Calculated properties

Hg₂Mg₄SeTe₅ (space group P3m1), +1.6% uniaxial deformation along [11-20], cell otherwise fixed by PBEsol => lowest q = 0 optical phonon frequency ν_opt (minus sign if imaginary) 15.47 cm-1
CaHPO₃·H₂O (space group P2₁/c) by r²SCAN+rVV10 => distance to the convex hull 18 meV atom⁻¹, atomization energy per atom 4.72 eV per atom, ρ_calc 2.46 g/cm^3
intermetallic Sc₃Ru₄Ga (space group P4/mmm) by r2SCAN => absorption cross section per unit volume of a small sphere in water from 400 to 700 nm 15 μm²/μm³, absorption cross section per unit volume of a small sphere in water from 700 to 1350 nm 8.2 μm²/μm³
Zn5STe4 (space group Imm2), (100) surface, 4.2 Å film by PBEsol => surface electron affinity 3.02 eV
V(NH3)3F3 (space group P21/c) by r²SCAN+U+rVV10 shifted to the HSE06 gap => energy at which direct absorption first reaches 1 per micrometre 3.98 eV, computed absorption onset energy minus bandgap 0.43 eV, energy at which direct absorption first reaches 10 per micrometre 7.40 eV, coefficient of direct absorption for 589 nm light 0.00 per μm, ideal PCE at 0.5 μm absorber thickness (direct transitions only) 0.1 %
chalcopyrite AgAlS2 (space group I-42d) by r2SCAN => electron Fröhlich parameter α_e 0.527, electron polaron binding energy 23 meV, e⁻ polaron eff. mass 0.27 m_e, mean polar LO phonon energy 44 meV
intermetallic Y₃Fe₃Bi (space group P6₃/m) by r2SCAN => EFG tensor eigenvalue V_zz for Y -5.15 ×10²¹ V/m², (V_xx − V_yy)/V_zz at the Y site 0.84, EFG tensor eigenvalue V_zz for Fe 2.30 ×10²¹ V/m², (V_xx − V_yy)/V_zz at the Fe site 0.28, EFG tensor eigenvalue V_zz for Bi -32.8 ×10²¹ V/m², (V_xx − V_yy)/V_zz at the Bi site 0.00
Y3Mg3Ag2Ga (space group P-62m) by r2SCAN => nearest-neighbour bond length d(Mg–Ga) 2.78 Å, nearest-neighbour bond length d(Mg–Ag) 2.95 Å, nearest-neighbour bond length d(Y–Ag) 3.11 Å
stannite Cu₂MnSnSe₄ by r²SCAN+SOC => magnetocrystalline anisotropy K 0.11 MJ/m³, magnetic anisotropy energy (MAE) 0.13 meV per magnetic atom
K3VS4 (space group Pnma) by HSE06 => computed minimum direct energy gap 2.60 eV
intermetallic FeSn₂ (space group I4/mcm) by r2SCAN => plasma frequency ω_p 2.79 eV, root-mean-square Fermi velocity 5.68 ×10⁵ m/s, ρλ 37.5 ×10⁻¹⁶ Ω m², smallest principal plasma frequency 2.51 eV, Drude plasma energy (maximum over directions) 2.92 eV, product of bulk resistivity and mean free path (ρ_0λ) along the optimal axis 35.7 ×10⁻¹⁶ Ω m²
wurtzite InP (space group P6₃mc), phosphorus-on-indium antisite defect by DD-RSH-CAM => (2+/+) thermodynamic transition level above the valence band edge 0.97 eV, (2+/+) thermodynamic transition level below the conduction band edge 0.57 eV, (+/0) thermodynamic transition level above the valence band edge 1.01 eV, (+/0) thermodynamic transition level below the conduction band edge 0.53 eV
Ga3P2As (space group I-4m2), -3% biaxial strain in the (001) plane, other dimensions held by v2-sregTM => computed lowest direct bandgap 1.688 eV
tantalum oxide Ta₂O₅ (space group Pmmn) by r²SCAN+D3(BJ) => lowest q = 0 optical phonon frequency ν_opt (minus sign if imaginary) -29.11 cm-1
FeRhF6 (space group R-3) by r²SCAN+U => 3d orbital population per Fe atom (occupied states) 5.5, occupied Fe 3d band center relative to the valence band maximum -6.78 eV, 4d orbital population per Rh atom (occupied states) 7.0, occupied Rh 4d band center relative to the valence band maximum -1.77 eV, 2p orbital population per F atom (occupied states) 5.6, occupied F 2p band center relative to the valence band maximum -4.31 eV
hafnium zirconium oxide Hf₃ZrO₈ (space group I-42m), holmium substitutional on zirconium by r²SCAN with HSE06 band edges (remark: 4f levels left out) => (+/−) thermodynamic transition level above the valence band edge 1.11 eV, (+/−) thermodynamic transition level below the conduction band edge 5.04 eV